Computed values

| Compound | Symmetry | Method | Result |
|---|---|---|---|
| tetragonal In2PAs | I-42d | DFT-LDA | unit cell volume 419.5 Å³; number of formula units Z 4 |
| zinc blende AlP | - | r2SCAN+rVV10 | unit cell volume 163.4 Å³; number of formula units Z 4 |
| monoclinic FeBiTe | P2_1/c | GGA-PBEsol | unit cell volume 252.7 Å³; number of atoms in the cell 12 |
| Zr2OsPtSb2 | I-42d | r2SCAN meta-GGA | unit cell volume (24 atoms) 514.1 Å³ |
| Mg3Zn2S5 | Immm | MACE-MPA-0 (machine-learned potential) | unit cell volume 345.0 Å³; number of atoms in the cell 20 |
| La7CoI12 | P-1 | r2SCAN meta-GGA | unit cell volume 1703 Å³; number of formula units Z 2 |
| monoclinic K4La7Cl25 | P2_1/m | r2SCAN meta-GGA | unit cell volume (72 atoms) 1935 Å³; volume per atom 26.87 Å³ |
| TlInTiF6 | Cm | GGA-PBEsol | unit cell volume (18 atoms) 291.3 Å³ |